Simulation summary

At the r²SCAN with spin–orbit coupling level, LaYMn4Si4 (space group P4/mmm) shows a magnetocrystalline anisotropy K of 0.46 MJ/m³ and an E_MAE of 0.13 meV per magnetic atom.

According to r²SCAN with spin–orbit coupling, YMnCo (space group Imma) has a magnetocrystalline anisotropy K of 1.03 MJ/m³, a magnetic hardness parameter √(K/(μ₀M_s²)) of 1.26, a theoretical (BH)_max of 164 kJ/m³ and a spin part of the magnetisation of 0.91 T.